Calculated properties

Crystal  Symmetry  Case  Method  Result
γ′-Ni3Al  -  -  r2SCAN+DMFT at 600 K with a fixed double counting  magnetic ions' share of the states at the poorer edge of the gap by DMFT, taken as 0 if there is no gap or a wide band sets it 0.00 %
Ba3SiBr2  C2/m  -  r2SCAN+rVV10  energy above hull 0.0 meV/atom; cohesive energy 3.94 eV/atom; density 4.26 g/cm³
ScHf2Zr  Imm2  -  DFT-r2SCAN  volume 23 Å³ per atom
Tl3PbCl5  P4_1  -  r2SCAN+rVV10  electrons per atom (filled shells, Tl 6s) 1.9; band centre from the valence band top (filled shells, Tl 6s) -3.08 eV; electrons per atom (filled shells, Tl 6p) 0.8; electrons per atom (filled shells, Pb 6s) 1.9; band centre from the valence band top (filled shells, Pb 6s) -6.32 eV; electrons per atom (filled shells, Pb 6p) 1.2
Li2AgIrF8  Cmmm  -  DFT-r2SCAN  energy above hull 26 meV/atom; cohesive energy 3.79 eV/atom; density 5.33 g/cm³; formation energy with spin-orbit coupling -2.121 eV/atom
AgNi3Al4  P4/mmm  -  AM05  density of states within about 0.2 eV of the Fermi level 0.336 states/eV per atom
BaAgAlSn2  I-4m2  -  DFT-r2SCAN  absorption of a small sphere in water (400 to 700 nm) 13 μm²/μm³; absorption of a small sphere in water (700 to 1350 nm) 5.6 μm²/μm³
ZrPd8Al2  Immm  -  DFT-r2SCAN  unscreened plasma energy of free electrons 4.21 eV; least unscreened plasma energy over polarisations 3.67 eV; sunlight absorbed by an opaque piece 41 %; daylight through a 10 nm film 22 %; width of hyperbolic range 0.00 eV; mean interband ε2 from 800 to 2500 nm 33
PdCu  P4/mmm  on the lattice of AuCu  N12  lowest optical phonon at the zone centre (negative if imaginary) 157.1 cm⁻¹
AgHg3(210) surface  Pm-3m  -  DFT-r2SCAN  work function 4.2 eV
Lu2RuIr  Fm-3m  on the lattice of Sc2RuIr  r2SCAN+rVV10  density of states within about 0.2 eV of the Fermi level 0.348 states/eV per atom; mean Fermi velocity 9.248 10⁵ m/s
Mn4Fe8GeSi3  R-3m  -  DFT-r2SCAN  shear modulus 130 GPa; Young's modulus 324 GPa
Sr5ZnGa2  I4/mcm  -  DFT-r2SCAN  shear modulus 12.0 GPa; Young's modulus 30.7 GPa; Poisson ratio 0.28; density 3.72 g/cm³; hydrostatic bulk modulus 23.7 GPa; universal anisotropy index 1.3
Ge7C  P-43m  -  DFT-r2SCAN  density of states within about 0.2 eV of the Fermi level 0.075 states/eV per atom; shear modulus (Hill average) 59.27 GPa; Young's modulus (Hill average) 144.1 GPa; elastic constant C11 144.9 GPa; elastic constant C12 54.42 GPa; elastic constant C44 71.00 GPa
Sn5SbSe7  Cmcm  -  r2SCAN+rVV10  calculated band gap 0.0 eV
MgMnVF6  P42nm  -  r2SCAN+U  site moments (Mn) 4.25 μB; site moments (V) -2.28 μB
Mn3Ni3Al2  R3m  -  DFT-r2SCAN  volume 12 Å³ per atom
KMnPuS3  Cmcm  -  r2SCAN+rVV10  electrons per atom (filled shells, K 3p) 6.0; band centre from the valence band top (filled shells, K 3p) -14.29 eV; electrons per atom (filled shells, Mn 3d) 5.3; band centre from the valence band top (filled shells, Mn 3d) -3.39 eV; electrons per atom (filled shells, Pu 6d) 2.1; electrons per atom (filled shells, Pu 5f) 5.3
Ba3Pt2Ag3  Cmcm  -  DFT-r2SCAN  permittivity at 633 nm (ε1) 1.2; permittivity at 633 nm (ε2) 10
Bi2OSe2  C2/m  temperature: 600, bands: hse06, carriers: electrons, doping: 19  perturbation theory (r2SCAN)  electronic permittivity, as AMSET was given it 10.0
NbAs2  C2/m  -  HSE06 with spin–orbit coupling  undoped carriers of each sign (300 K) 2.9e+19 per cm³; undoped carriers of each sign (600 K) 7e+19 per cm³; undoped carriers of each sign (900 K) 1.3e+20 per cm³
Sr2ZnSi  Amm2  -  DFT-r2SCAN  electrons per atom (filled shells, Zn 3d) 10; band centre from the Fermi level (filled shells, Zn 3d) -7.18 eV; electrons per atom (filled shells, Si 3p) 4.2; band centre from the Fermi level (filled shells, Si 3p) -1.53 eV
Mg2Cd2TeSe3  Cm  -  DFT-PBEsol  mean electron effective mass 0.13 electron masses
Co2InS2  I4/mmm  -  PBEsol+SOC  calculated band gap 0.0 eV